Computed values

L10 PtZn [P4/mmm] by r²SCAN => unscreened plasma frequency 7.6 eV, rms Fermi velocity 1.23 ×10⁶ m/s, ħω_ln 12 meV, root-mean-square phonon energy ħω_2 weighted by electron–phonon coupling 15 meV, λ⟨ω²⟩ 34 meV², phonon energy at which the cumulative electron-phonon coupling λ(ω) reaches half its total 11 meV
ScPd6Sb [P4/mmm] by PBEsol with spin–orbit coupling => unscreened plasma frequency 3.0 eV, rms Fermi velocity 0.45 ×10⁶ m/s, total density of states at E$_F$ (spin up + spin down) 0.27 per eV per atom, electron–phonon mass-enhancement parameter λ 0.22, transport EPC parameter 0.21, phonon energy at which the cumulative transport electron-phonon coupling reaches half its total 12 meV
LaPt$_2$Zn$_2$ [No. 139] by r²SCAN => ω$_p$ (E ∥ a) 5.3 eV, plasma frequency ω$_p$ along c 5.0 eV
Sr$_4$Bi$_3$ [No. 220] by r²SCAN => unscreened plasma frequency 1.8 eV, rms Fermi velocity 0.23 ×10⁶ m/s, total density of states at E$_F$ (spin up + spin down) 0.86 per eV per atom, electron–phonon mass-enhancement parameter λ 0.46, transport EPC parameter 0.46, phonon energy at which the cumulative transport electron-phonon coupling reaches half its total 6.7 meV
Dy2Al3Si2 [C2/m] by r²SCAN => unscreened plasma frequency 4.3 eV, rms Fermi velocity 0.72 ×10⁶ m/s, total density of states at E$_F$ (spin up + spin down) 0.27 per eV per atom, electron–phonon mass-enhancement parameter λ 0.28, transport EPC parameter 0.27, phonon energy at which the cumulative transport electron-phonon coupling reaches half its total 24 meV
DyMg$_3$ [No. 225] by r²SCAN => unscreened plasma frequency 4.8 eV, rms Fermi velocity 0.69 ×10⁶ m/s, ħω_ln 13 meV, root-mean-square phonon energy ħω_2 weighted by electron–phonon coupling 18 meV, λ⟨ω²⟩ 87 meV², phonon energy at which the cumulative electron-phonon coupling λ(ω) reaches half its total 8.9 meV
MgRh6As4 [P-6m2] by r²SCAN => ω$_p$ (E ∥ a) 2.7 eV, plasma frequency ω$_p$ along c 2.8 eV
PrAgSb$_2$ [No. 129] by r²SCAN => unscreened plasma frequency 4.6 eV, rms Fermi velocity 0.92 ×10⁶ m/s, ħω_ln 11 meV, root-mean-square phonon energy ħω_2 weighted by electron–phonon coupling 13 meV, λ⟨ω²⟩ 52 meV², phonon energy at which the cumulative electron-phonon coupling λ(ω) reaches half its total 12 meV
NbW$_5$ [No. 65] by PBEsol with spin–orbit coupling => ω$_p$ (E ∥ a) 6.8 eV, ħω_p,b 6.6 eV, plasma frequency ω$_p$ along c 6.7 eV
tetragonal Pd₂HoGe₂ [I4/mmm] by r²SCAN => ω$_p$ (E ∥ a) 4.6 eV, plasma frequency ω$_p$ along c 7.0 eV
Nb$_5$Ge$_3$ [No. 140] by r²SCAN => ω$_p$ (E ∥ a) 3.8 eV, plasma frequency ω$_p$ along c 3.7 eV
BaMg$_2$Si$_2$ [No. 139] by r²SCAN => ω$_p$ (E ∥ a) 2.1 eV, plasma frequency ω$_p$ along c 1.7 eV
Ta$_2$Ge [No. 140] by PBEsol with spin–orbit coupling => ω$_p$ (E ∥ a) 2.4 eV, plasma frequency ω$_p$ along c 2.9 eV
Sr$_2$MgAu$_4$Al$_3$ [No. 115] by r²SCAN => ω$_p$ (E ∥ a) 5.1 eV, plasma frequency ω$_p$ along c 3.9 eV
HfAsS [No. 71] by PBEsol with spin–orbit coupling => ω$_p$ (E ∥ a) 2.5 eV, ħω_p,b 0.88 eV, plasma frequency ω$_p$ along c 0.88 eV
YAl$_2$Si$_2$ [No. 164] by r²SCAN => unscreened plasma frequency 4.7 eV, rms Fermi velocity 0.75 ×10⁶ m/s, total density of states at E$_F$ (spin up + spin down) 0.31 per eV per atom, electron–phonon mass-enhancement parameter λ 0.28, transport EPC parameter 0.31, phonon energy at which the cumulative transport electron-phonon coupling reaches half its total 21 meV
LaIrSi [P213] by PBEsol with spin–orbit coupling => unscreened plasma frequency 2.2 eV, rms Fermi velocity 0.33 ×10⁶ m/s, total density of states at E$_F$ (spin up + spin down) 0.35 per eV per atom, electron–phonon mass-enhancement parameter λ 0.38, transport EPC parameter 0.37, phonon energy at which the cumulative transport electron-phonon coupling reaches half its total 9.1 meV
LaPtGe$_2$ [No. 63] by r²SCAN => ω$_p$ (E ∥ a) 5.1 eV, ħω_p,b 3.0 eV, plasma frequency ω$_p$ along c 4.8 eV
La$_3$SnTe$_2$ [No. 71] by r²SCAN => unscreened plasma frequency 3.2 eV, rms Fermi velocity 0.60 ×10⁶ m/s, total density of states at E$_F$ (spin up + spin down) 0.37 per eV per atom, electron–phonon mass-enhancement parameter λ 0.20, transport EPC parameter 0.24, phonon energy at which the cumulative transport electron-phonon coupling reaches half its total 14 meV
MgPdPt$_4$Sb [No. 123] by r²SCAN => ω$_p$ (E ∥ a) 4.8 eV, plasma frequency ω$_p$ along c 4.8 eV
ZrRhIn$_5$ [No. 123] by r²SCAN => ω$_p$ (E ∥ a) 5.5 eV, plasma frequency ω$_p$ along c 3.6 eV
BaZnIn$_2$Sn [No. 107] by r²SCAN => unscreened plasma frequency 3.4 eV, rms Fermi velocity 0.76 ×10⁶ m/s, ħω_ln 8.9 meV, root-mean-square phonon energy ħω_2 weighted by electron–phonon coupling 11 meV, λ⟨ω²⟩ 37 meV², phonon energy at which the cumulative electron-phonon coupling λ(ω) reaches half its total 8.9 meV
Y$_3$Ru$_2$Ge$_3$ [No. 63] by r²SCAN => unscreened plasma frequency 2.2 eV, rms Fermi velocity 0.30 ×10⁶ m/s, total density of states at E$_F$ (spin up + spin down) 0.41 per eV per atom, electron–phonon mass-enhancement parameter λ 0.37, transport EPC parameter 0.36, phonon energy at which the cumulative transport electron-phonon coupling reaches half its total 15 meV
HfGeSe [No. 129] by r²SCAN => unscreened plasma frequency 2.7 eV, rms Fermi velocity 0.72 ×10⁶ m/s, total density of states at E$_F$ (spin up + spin down) 0.10 per eV per atom, electron–phonon mass-enhancement parameter λ 0.11, transport EPC parameter 0.13, phonon energy at which the cumulative transport electron-phonon coupling reaches half its total 20 meV
V2GaC [P63/mmc] by r²SCAN => unscreened plasma frequency 4.0 eV, rms Fermi velocity 0.35 ×10⁶ m/s, ħω_ln 31 meV, root-mean-square phonon energy ħω_2 weighted by electron–phonon coupling 41 meV, λ⟨ω²⟩ 540 meV², phonon energy at which the cumulative electron-phonon coupling λ(ω) reaches half its total 32 meV
Zr$_9$O$_2$N$_4$ [No. 165] by r²SCAN => ω$_p$ (E ∥ a) 2.5 eV, plasma frequency ω$_p$ along c 3.1 eV
Ho2NiGe6 [Amm2] by r²SCAN => unscreened plasma frequency 4.1 eV, rms Fermi velocity 0.77 ×10⁶ m/s, total density of states at E$_F$ (spin up + spin down) 0.21 per eV per atom, electron–phonon mass-enhancement parameter λ 0.49, transport EPC parameter 0.61, phonon energy at which the cumulative transport electron-phonon coupling reaches half its total 11 meV
MgPdSn [No. 216] by PBEsol with spin–orbit coupling => unscreened plasma frequency 7.4 eV, rms Fermi velocity 1.00 ×10⁶ m/s, total density of states at E$_F$ (spin up + spin down) 0.43 per eV per atom, electron–phonon mass-enhancement parameter λ 0.32, transport EPC parameter 0.31, phonon energy at which the cumulative transport electron-phonon coupling reaches half its total 14 meV
PaPt3 [P63/mmc] by PBEsol with spin–orbit coupling => ω$_p$ (E ∥ a) 3.2 eV, plasma frequency ω$_p$ along c 2.9 eV
ThPd2Si2 [I4/mmm] by PBEsol with spin–orbit coupling => unscreened plasma frequency 4.8 eV, rms Fermi velocity 0.58 ×10⁶ m/s, total density of states at E$_F$ (spin up + spin down) 0.45 per eV per atom, electron–phonon mass-enhancement parameter λ 0.37, transport EPC parameter 0.37, phonon energy at which the cumulative transport electron-phonon coupling reaches half its total 12 meV
MgGa [No. 88] by r²SCAN => unscreened plasma frequency 5.0 eV, rms Fermi velocity 0.79 ×10⁶ m/s, ħω_ln 12 meV, root-mean-square phonon energy ħω_2 weighted by electron–phonon coupling 17 meV, λ⟨ω²⟩ 150 meV², phonon energy at which the cumulative electron-phonon coupling λ(ω) reaches half its total 12 meV
Ti3Mo3Ge2Si [P-62m] by r²SCAN => unscreened plasma frequency 3.1 eV, rms Fermi velocity 0.26 ×10⁶ m/s, ħω_ln 19 meV, root-mean-square phonon energy ħω_2 weighted by electron–phonon coupling 22 meV, λ⟨ω²⟩ 520 meV², phonon energy at which the cumulative electron-phonon coupling λ(ω) reaches half its total 20 meV